First-principles data

[r²SCAN+U] orthorhombic CaFe₄O₆ in Cmcm (remark: the magnetic order is undecided): net magnetic moment = 0.00 μB per formula unit
[r2SCAN meta-GGA] trigonal CsScGaThTe₂ in P3m1 (remark: the magnetic order is undecided): net magnetic moment = 0.00 μB per formula unit